Computed values

[r²SCAN+rVV10] HfPuRb2Te4 [P2/m, no. 10]: mean Bader charge on rubidium atoms = 0.76 e, mean Bader charge on plutonium atoms = 1.47 e, mean Bader charge on hafnium atoms = 1.79 e, mean Bader charge on tellurium atoms = -1.20 e
[r2SCAN] YPd6In5 [Cmmm]: mean Bader charge on yttrium atoms = 1.72 e, mean Bader charge on palladium atoms = -0.72 e, mean Bader charge on indium atoms = 0.52 e
[r²SCAN+rVV10] InY6Te5 [C2/m, no. 12]: mean Bader charge on yttrium atoms = 1.65 e, mean Bader charge on indium atoms = -2.16 e, mean Bader charge on tellurium atoms = -1.54 e
[r2SCAN] CsNa2Y2BO11P2 [Cmcm, no. 63]: mean Bader charge on cesium atoms = 0.91 e, mean Bader charge on sodium atoms = 0.89 e, mean Bader charge on yttrium atoms = 2.31 e, mean Bader charge on boron atoms = 2.40 e, mean Bader charge on phosphorus atoms = 3.87 e, mean Bader charge on oxygen atoms = -1.59 e